Formula & Symmetry & Theory & Result \\
\hline
ordered TiS₀.₂₅Se₁.₅Te₀.₂₅ & P3m1 & rev-vdW-DF2 & cell volume (12 atoms) 268.7 Å³ \\
Ac₃InO₆ & Cmc2₁ & DFT (r2SCAN) & conventional cell volume (Z = 4) 725.2 Å³ \\
Cl₅CoTi & C2/m & r2SCAN+U & cell volume 675.6 Å³; number of formula units Z 4; volume per atom 24.13 Å³ \\
GeMn₆N₂Zn & P4/mmm & DFT (PBEsol) & cell volume V (10 atoms) 103.3 Å³ \\
Fe₂Se₁₀Sr₇ & C2/m & DFT (r2SCAN) & conventional cell volume 1107 Å³; number of atoms in the cell 38 \\
AuAg & Pmma & EAM (force field) & volume of the unit cell (Z = 2) 67.41 Å³; volume per atom 16.85 Å³ \\
wurtzite AlN & P63mc & DFT (PBEsol) & cell volume V 41.82 Å³; number of atoms in the cell 4 \\
NdPrSb & I4/mmm & rev-vdW-DF2 & unit cell volume (Z = 4) 368.3 Å³ \\
Pd₈Te & I4/mmm & DFT (r2SCAN) & cell volume (Z = 2) 281.4 Å³ \\
B₃FrO₅ & P4₁ & DFT (r2SCAN) & unit cell volume 566.6 Å³; number of atoms in the cell 36; volume per atom 15.74 Å³ \\
C₂PbSi & R3m & DFT-LDA & conventional cell volume (hexagonal axes) 167.0 Å³; number of atoms in the cell 12 \\
TaTiW₂ & P3̄m1 & EAM (force field) & volume of the unit cell 200.8 Å³; number of formula units Z 3 \\